ScMg2Ga (P4/mmm) was studied in DFT-r2SCAN, where its unscreened Drude plasma energy equals 4.99 eV, its minimum unscreened ħω_p over polarizations equals 4.33 eV, its energy of the lowest plasmon mode equals 13.07 eV, its fraction of incident sunlight absorbed by an opaque specimen equals 40 %, its visible transmittance T_vis at a film thickness of 10 nm equals 25 % and its hyperbolic bandwidth equals 0.00 eV.
Y2ScPt7P3 (I-4m2) was studied in DFT-r2SCAN, where its unscreened Drude plasma energy equals 3.22 eV, its minimum unscreened ħω_p over polarizations equals 1.95 eV, its energy of the lowest plasmon mode equals 14.39 eV, its fraction of incident sunlight absorbed by an opaque specimen equals 48 %, its visible transmittance T_vis at a film thickness of 10 nm equals 21 % and its hyperbolic bandwidth equals 0.00 eV.
L12 ScPd3 (Pm-3m) was studied in DFT-r2SCAN, where its unscreened Drude plasma energy equals 4.88 eV, its energy of the lowest plasmon mode equals 8.90 eV, its fraction of incident sunlight absorbed by an opaque specimen equals 46 %, its visible transmittance T_vis at a film thickness of 10 nm equals 11 % and its mean imaginary part of the interband dielectric function from 800 to 2500 nm equals 9.4.
MnIrZnGa (F-43m) was studied in DFT-r2SCAN, where its unscreened Drude plasma energy equals 6.20 eV, its energy of the lowest plasmon mode equals 18.87 eV, its plasmonic quality factor −ε1/ε2 at 633 nm equals 0.01, its fraction of incident sunlight absorbed by an opaque specimen equals 42 %, its visible transmittance T_vis at a film thickness of 10 nm equals 35 % and its mean imaginary part of the interband dielectric function from 800 to 2500 nm equals 15.
Within DFT-r2SCAN, SrCu2Ga5 (Immm) is found to have an unscreened Drude plasma energy of 5.52 eV, a minimum unscreened ħω_p over polarizations of 4.83 eV, an energy of the lowest plasmon mode of 13.46 eV, a plasmonic quality factor −ε1/ε2 at 633 nm of 0.33, a fraction of incident sunlight absorbed by an opaque specimen of 32 % and a visible transmittance T_vis at a film thickness of 10 nm of 13 %.
Sc2TaN3 (Pnma) was studied in DFT-r2SCAN, where its unscreened Drude plasma energy equals 5.88 eV, its minimum unscreened ħω_p over polarizations equals 4.54 eV, its energy of the lowest plasmon mode equals 2.58 eV, its width of the transparency window above the plasmon equals 0.25 eV, its plasmonic quality factor −ε1/ε2 at 633 nm equals 3.2 and its fraction of incident sunlight absorbed by an opaque specimen equals 27 %.
Ni6Zn5Ge (Immm) was studied in DFT-r2SCAN, where its unscreened Drude plasma energy equals 5.47 eV, its minimum unscreened ħω_p over polarizations equals 4.43 eV, its energy of the lowest plasmon mode equals 15.66 eV, its plasmonic quality factor −ε1/ε2 at 633 nm equals 0.57, its fraction of incident sunlight absorbed by an opaque specimen equals 38 % and its visible transmittance T_vis at a film thickness of 10 nm equals 38 %.
Within DFT-r2SCAN, RhPdBi (P4/nmm) is found to have an unscreened Drude plasma energy of 3.14 eV, a minimum unscreened ħω_p over polarizations of 2.24 eV, an energy of the lowest plasmon mode of 13.48 eV, a plasmonic quality factor −ε1/ε2 at 633 nm of 0.32, a fraction of incident sunlight absorbed by an opaque specimen of 39 % and a visible transmittance T_vis at a film thickness of 10 nm of 22 %.
Within DFT-r2SCAN, Sr3MgZn2 (P4/mmm) is found to have an unscreened Drude plasma energy of 4.36 eV, an energy of the lowest plasmon mode of 9.18 eV, a plasmonic quality factor −ε1/ε2 at 633 nm of 0.79, a fraction of incident sunlight absorbed by an opaque specimen of 32 %, a visible transmittance T_vis at a film thickness of 10 nm of 41 % and a hyperbolic bandwidth of 0.00 eV.
Within DFT-r2SCAN, BaRuIrB2 (I-4m2) is found to have an unscreened Drude plasma energy of 3.49 eV, a minimum unscreened ħω_p over polarizations of 1.32 eV, an energy of the lowest plasmon mode of 12.36 eV, a fraction of incident sunlight absorbed by an opaque specimen of 63 %, a visible transmittance T_vis at a film thickness of 10 nm of 41 % and a hyperbolic bandwidth of 0.36 eV.
Within r2SCAN+rVV10, HgGeSe (C2/m) is found to have an unscreened Drude plasma energy of 1.73 eV, a minimum unscreened ħω_p over polarizations of 1.06 eV, an energy of the lowest plasmon mode of 14.31 eV, an interband absorption onset energy of 0.50 eV, a fraction of incident sunlight absorbed by an opaque specimen of 58 % and a visible transmittance T_vis at a film thickness of 10 nm of 33 %.
La6As5Se (C2/m) was studied in r2SCAN+rVV10, where its unscreened Drude plasma energy equals 2.86 eV, its energy of the lowest plasmon mode equals 0.87 eV, its width of the transparency window above the plasmon equals 0.46 eV, its fraction of incident sunlight absorbed by an opaque specimen equals 67 %, its visible transmittance T_vis at a film thickness of 10 nm equals 47 % and its hyperbolic bandwidth equals 0.00 eV.